Simulation summary

DFT (r2SCAN) gives tetragonal Cu₄ZrY₅ (P4/mmm) a formation energy of -0.14 eV per atom.